Compound	Method	Normal stiffness per unit area [GPa/nm]	Shear stiffness per unit area [GPa/nm]	Vertical distance between the layers' facing surface atoms [angstrom]
bilayer ZrSeS	r2SCAN+rVV10	59.2	16.3	3.041
two-layer NbOsS₄ slab	r2SCAN+rVV10	74.1	21.2	2.546